Formula; Space group; Method; Result
AlGaSe3; Cc, No. 9; GGA-PBEsol; "cell volume V (Z = 4) 487.7 Å³; volume per atom 24.39 Å³"
Cd4SSe2Te; P4/mmm; r2SCAN meta-GGA; "cell volume V 189.9 Å³; number of formula units Z 1; volume per atom 23.74 Å³"